DFT results

Q: What does PBEsol+DMFT give for the (001) surface of Nb2Co7 (C2/m) (17.5 Å film)?
A: The electronic heat capacity coefficient γ is 72.585 mJ/(mol K²).